Within SevenNet-0 (machine-learned potential), ZrAgZn (P-6m2) is found to have a cell volume (3 atoms) of 55.88 Å³.

Within DFT-PBEsol, La8CoPd3 (R-3m) is found to have a cell volume (hexagonal axes) of 1054 Å³, a number of formula units Z of 3 and a volume per atom of 29.28 Å³.

Within DFT-r2SCAN, Hf5N2 (C2/c) is found to have a cell volume (28 atoms) of 461.2 Å³.

Within r2SCAN+rVV10, PbBiO2Cl (Cmcm) is found to have a cell volume of 385.2 Å³ and a number of formula units Z of 4.